Calculated properties

| formula | symmetry | case | theory | remark | surface energy [J/m²] |
|---|---|---|---|---|---|
| Au2Ti | I4/mmm | (110)-oriented surface, top layer Au2Ti, then Au2Ti | r2SCAN | - | 1.33 |
| Ge7Ir3 | Im-3m | (211)-oriented surface | r2SCAN | - | 0.94 |
| O7Sc2Sn2 | P2_1/m | (001)-oriented surface | r2SCAN+rVV10 | - | 0.65 |
| Ba2BiInS5 | Cmc21 | (112) surface | r2SCAN+rVV10 | - | 0.70 |
| AgO4Ru | I4_1/a | (001)-oriented surface, top layer 2 O, then AgRu, pattern: 2 of 2 that end so | r2SCAN | - | 0.27 |
| GeRh2Sb | Pmc2_1 | (110)-oriented surface, top layer GeSb, then Rh | r2SCAN | - | 1.28 |
| AgCaEuSi3 | Fmmm | (010)-oriented surface | r2SCAN | - | 1.09 |
| As4Cd2SiSn | I-4 | (103)-oriented surface | r2SCAN+rVV10 | - | 0.81 |
| AsK3S3Te | Pnma | (111)-oriented surface | r2SCAN | perhaps lowered by a distortion | 0.21 |
| Cr8Rh | I4/mmm | (110) surface | r2SCAN | - | 2.38 |
| Nb5Ta4Ti2 | P-1 | (131)-oriented surface | r2SCAN | - | 2.39 |
| N2ZnZr | Pna2_1 | (120)-oriented surface | r2SCAN | - | 1.65 |
| Li5Sb4Si | C2/m | (11-2)-oriented surface | r2SCAN | - | 0.35 |
| h-N3W2 | - | (0001)-oriented surface, top layer N, then W | r2SCAN+rVV10 | - | 0.27 |
| Co4Hf5Pd | P4/mmm | (101)-oriented surface, 9.2 Å film | PET-OMat-S (machine-learned potential) | - | 1.94 |
| PSiTa | P4/nmm | (001)-oriented surface | r2SCAN | - | 1.25 |
| C20GeN40Zn19 | P1 | (111)-oriented surface | r2SCAN | - | 0.38 |
| calcio-olivine (Ca2O4Si) | - | (010)-oriented surface | r2SCAN | - | 1.20 |
| Rb2KFeF6 | Fm-3m | (110) surface, ending in 2 F over Rb2KFeF2 | r2SCAN+U | - | 0.37 |
| CrCs8FN9O5 | P1 | (10-1)-oriented surface, no spin | r2SCAN+rVV10 | perhaps lowered by a distortion | 0.29 |
| MgPo | Fm-3m | (100) surface | r2SCAN | - | 0.24 |
| HfO6TaV | P4_2nm | (100)-oriented surface, 9.5 Å film | HSE06 | - | 1.24 |
| AgMgSrZn | R3m | (11-20)-oriented surface, 4.7 Å film | r2SCAN | - | 0.71 |
| Nb2Rh | I4/mcm | (100) surface, 9.3 Å film | SevenNet-0 (machine-learned potential) | - | 2.15 |
| InSbSn2 | I-42d | (001)-oriented surface | r2SCAN+rVV10 | - | 0.58 |
| AlFeMn | P6_3/mmc | (11-23)-oriented surface | r2SCAN | perhaps lowered by a distortion | 1.94 |
| Ba3O12Sc2SrTa2 | P4_2/mcm | (100)-oriented surface | r2SCAN | - | 1.21 |
| BaRh2In | P63/mmc | (10-10) surface, 8.0 Å film | optB88-vdW | doubtful: it includes the strain energy of another functional's geometry | 1.47 |
| Re2TaV | Fm-3m | (211)-oriented surface | r2SCAN | - | 3.62 |
| HfNbO8Ti2 | Cmmm | (010)-oriented surface, 10.0 Å film | SevenNet-l3i5 (machine-learned potential) | - | 0.54 |
| CsO3 | P2_1/c | (100)-oriented surface, 11.6 Å film | HSE06 | doubtful: it includes the strain energy of another functional's geometry | 0.02 |
| CdIn2S4 | Fd-3m | (110)-oriented surface | r2SCAN+rVV10 | may be polar | 0.73 |